compound	space group	case	functional	result
HfTi2C3	Immm, orthorhombic	double counting: fixed, bands: pbesol, kelvin: 600	PBEsol+DMFT at 600 K with a fixed double counting	magnetic ions' share of the states at the poorer edge of the gap by DMFT, taken as 0 if there is no gap or a wide band sets it 0.00 %
Pb4SrTe5	R-3m, rhombohedral	-	DFT-PBEsol	energy of formation -0.63 eV per atom
Mn5Ga6	C2/m, monoclinic	-	DFT-r2SCAN	rms displacement at 298 K (Mn, a) 0.085 Å; rms displacement at 298 K (Mn, b) 0.082 Å; rms displacement at 298 K (Mn, c) 0.086 Å; rms displacement at 298 K (Ga, a) 0.088 Å; rms displacement at 298 K (Ga, b) 0.083 Å; rms displacement at 298 K (Ga, c) 0.090 Å
CsGdS4	P4/nbm, tetragonal	-	r²SCAN+rVV10	energy above hull 6 meV/atom; cohesive energy 4.35 eV/atom; density 4.52 g/cm³
GaB	P-1	-	DFT-r2SCAN	volume 12.7 Å³ per atom
YAgGe2S6	C2/c, monoclinic	-	DFT-r2SCAN	mean Bader charge (Ag) 0.49 e; mean Bader charge (Y) 2.07 e; mean Bader charge (Ge) 1.44 e; mean Bader charge (S) -0.91 e
MnPdTe3	Pm, monoclinic	-	r²SCAN+rVV10	volume 25.5 Å³ per atom
Sr4LaZn	P4/mmm	-	DFT-PBEsol	volume 39.8 Å³ per atom